Simulation summary

When a (110) slab of AgGaTeSe [Cc] (terminated by Se over Ga and, on the other side, terminated by Ag over Te and Ag) is calculated with r²SCAN+rVV10, the mean surface energy γ is 0.46 J m⁻² and the directionally averaged mean tensile surface stress f is 0.1 N/m.